DFT results

We ran r2SCAN+rVV10 on CuInTeS (Cc) and found that its rms atomic displacement of copper per Cartesian direction at 298 K is 0.132 angstrom, its rms atomic displacement of indium per Cartesian direction at 298 K is 0.114 angstrom, its rms atomic displacement of tellurium per Cartesian direction at 298 K is 0.106 angstrom and its rms atomic displacement of sulfur per Cartesian direction at 298 K is 0.106 angstrom.
When Ba2CuMn2F14 (C2/c) is calculated with HSE06 hybrid DFT, the theoretical smallest direct band-gap energy E_g,dir is 3.85 eV.
We ran LAK on ScBiIn₂O₆ (P6̄m2) and found that its direction-averaged hole mass m_h (harmonic mean) is 1.740 m_e.
We ran r2SCAN shifted to the HSE06 gap on Nd₅Tc₂O₁₂ (C2/m) (remark: 4f levels left out) and found that its theoretical optical absorption onset relative to E_g is 0.07 eV, its direct-transition absorption onset at α = 10 × 10⁴ cm⁻¹ is 1.24 eV, its α at 589 nm (direct transitions only) is 0.00 per μm and its ideal solar cell efficiency η (thickness L = 0.5 μm, direct absorption) is 13.3 %.
We ran r2SCAN+rVV10 on GaGeI (Cmcm) and found that its m_dh* is 0.48 m_e, its effective density of states at the valence band edge at 300 K is 8.3e+18 cm^-3 and its splitting of the top two valence bands is 1.27 eV.
When Sr₂Cu₅F₁₄ (C2/c) is calculated with r2SCAN+U, the mean Bader basin volume V_Bader of Sr is 16.7 Å3, the mean Bader basin volume V_Bader of Cu is 9.1 Å3 and the mean Bader basin volume V_Bader of F is 12.8 Å3.
When La₃Cu₂Al₄ (C2/m) is calculated with r2SCAN meta-GGA, the resistivity × MFP, worst axis is 28.1 ×10⁻¹⁶ Ω m².
We ran r2SCAN meta-GGA on Sc₃ZrO (P4/mmm) and found that its real part of the dielectric function at 633 nm is -2.1 and its ε_2 at 633 nm is 15.
When MgIr₂Ga (P4/mmm) (biaxially strained by -0.75% in the (100) plane) is calculated with DFT (PBEsol) (remark: without LO-TO splitting), the ω_max(Γ) is 369 cm⁻¹.
When HfAl₇ (Fm3̄m) is calculated with DFT (PBEsol), the Hill-averaged Poisson ratio is 0.303, the longitudinal acoustic velocity (polycrystalline average) is 5.744 km/s, the polycrystalline transverse sound velocity is 3.054 km/s and the Debye temperature from elastic constants is 397.4 K.
We ran PET-MAD-S 1.6 (machine-learned potential) on SrCaIn₂Al₂Te₈ (P422) and found that its bulk modulus B_0 is 26 GPa.
We ran r2SCAN meta-GGA on CaLaNiZn (Amm2) and found that its Ni–Zn nearest-neighbor distance is 2.57 angstrom, its La–Ni nearest-neighbor distance is 2.95 angstrom and its Ca–Zn nearest-neighbor distance is 3.02 angstrom.